Simulation summary

formula & symmetry & method & electronic specific-heat coefficient γ [mJ/(mol K²)] \\
\hline
ordered GdNiGe0.5Si0.5 & P-6m2 & PBEsol+DMFT & 11.529 \\
Pd5AgSe & P4/mmm & PBEsol+DMFT & 7.917 \\